Computed values

Task: estimate the r²SCAN result for BaAg2Si2 [P4/nmm].
Answer: wavelength of the reflectance dip 460 nm and R at the reflectance dip 31 %

Task: estimate the r²SCAN+rVV10 result for C<sub>16</sub>H<sub>8</sub>Br<sub>4</sub>I<sub>3</sub>S<sub>12</sub> [P-1].
Answer: wavelength of the reflectance dip 440 nm and R at the reflectance dip 17 %

Q: What does r²SCAN give for AsGe<sub>3</sub>Sc<sub>8</sub>Te<sub>4</sub> [R-3m]?
A: The wavelength of the reflectance dip is 520 nm and the R at the reflectance dip is 38 %.

Q: What does r²SCAN give for Ba<sub>2</sub>Ge<sub>2</sub>Sn [Cmmm]?
A: The wavelength of the reflectance dip is 650 nm and the R at the reflectance dip is 39 %.

Q: What does r²SCAN give for DyRh3C [Pm-3m]?
A: The wavelength of the reflectance dip is 740 nm and the R at the reflectance dip is 49 %.

Q: What does r²SCAN give for InY<sub>3</sub> [Pm-3m]?
A: The wavelength of the reflectance dip is 410 nm and the R at the reflectance dip is 33 %.

Q: What does r²SCAN give for Al<sub>2</sub>CaGa<sub>2</sub>Mg [P-3m1]?
A: The wavelength of the reflectance dip is 690 nm and the R at the reflectance dip is 61 %.

Task: estimate the r²SCAN result for Au<sub>4</sub>NbZn<sub>3</sub> [P4/mmm].
Answer: wavelength of the reflectance dip 580 nm and R at the reflectance dip 55 %

Task: estimate the r²SCAN result for CoH<sub>8</sub>Li<sub>2</sub>Pa [P2/m].
Answer: wavelength of the reflectance dip 620 nm and R at the reflectance dip 11 %

Q: What does r²SCAN give for LaPPt [I4<sub>1</sub>md]?
A: The wavelength of the reflectance dip is 630 nm and the R at the reflectance dip is 37 %.

Q: What does r²SCAN give for GaRhRuSi [F-43m]?
A: The wavelength of the reflectance dip is 560 nm and the R at the reflectance dip is 45 %.

Q: What does r²SCAN give for Al<sub>2</sub>Cu<sub>2</sub>Pt<sub>2</sub>ScTi [P-4m2]?
A: The wavelength of the reflectance dip is 400 nm and the R at the reflectance dip is 38 %.

Task: estimate the r²SCAN result for AsSeSm [P4/nmm].
Answer: wavelength of the reflectance dip 480 nm and R at the reflectance dip 20 %

Task: estimate the r²SCAN result for InNb4S8 [F-43m].
Answer: wavelength of the reflectance dip 720 nm and R at the reflectance dip 27 %

Q: What does r²SCAN+rVV10 give for Ti3TaS8 [R-3m]?
A: The wavelength of the reflectance dip is 410 nm and the R at the reflectance dip is 19 %.

Q: What does r²SCAN give for Co<sub>2</sub>MnZn<sub>2</sub> [R-3m]?
A: The wavelength of the reflectance dip is 520 nm and the R at the reflectance dip is 46 %.

Task: estimate the r²SCAN result for InMgPdPt [F-43m].
Answer: wavelength of the reflectance dip 440 nm and R at the reflectance dip 33 %

Task: estimate the r²SCAN result for La8Ir3PtAu4 [R-3m].
Answer: wavelength of the reflectance dip 480 nm and R at the reflectance dip 31 %

Q: What does r²SCAN give for CuP [Cmcm]?
A: The wavelength of the reflectance dip is 650 nm and the R at the reflectance dip is 33 %.

Q: What does r²SCAN give for Al<sub>8</sub>Ga<sub>3</sub>La<sub>3</sub> [Immm]?
A: The wavelength of the reflectance dip is 490 nm and the R at the reflectance dip is 63 %.

Task: estimate the r²SCAN result for Sc4AgAu2Ga [R-3m].
Answer: wavelength of the reflectance dip 740 nm and R at the reflectance dip 39 %

Task: estimate the r²SCAN result for NiZnGa2 [Cmcm].
Answer: wavelength of the reflectance dip 660 nm and R at the reflectance dip 56 %

Q: What does r²SCAN give for Mo<sub>2</sub>TiV [F-43m]?
A: The wavelength of the reflectance dip is 420 nm and the R at the reflectance dip is 54 %.

Task: estimate the r²SCAN+rVV10 result for IrLa<sub>3</sub>S<sub>2</sub> [I4/mmm].
Answer: wavelength of the reflectance dip 480 nm and R at the reflectance dip 29 %